Computed values

Crystal & Space group & Method & Result \\
\hline
In4NAs3 & Cm & r²SCAN & cell volume (16 atoms) 395.3 Å³ \\
Sn3SiGe8 & P31m & MACE-MPA-0 (machine-learned potential) & cell volume (12 atoms) 311.5 Å³ \\
MoDyO$_4$Cl & C2/m & r²SCAN & cell volume 481.0 Å³; number of formula units Z 4 \\
GdNiBi2 & P4/nmm & GGA-PBEsol & cell volume 187.6 Å³; number of formula units Z 2 \\
wurtzite magnesium telluride & P6$_3$mc & r²SCAN & cell volume 135.3 Å³; number of atoms in the cell 4 \\
BiBa$_2$Cs & R-3m & r²SCAN+rVV10 & cell volume (hexagonal axes) 884.0 Å³; number of atoms in the cell 12 \\
AgCu2I4 & P-42m & MACE-MPA-0 (machine-learned potential) & cell volume 235.7 Å³; number of atoms in the cell 7 \\
strontium fluoride & P-62m & LDA & cell volume (9 atoms) 122.4 Å³; volume per atom 13.60 Å³ \\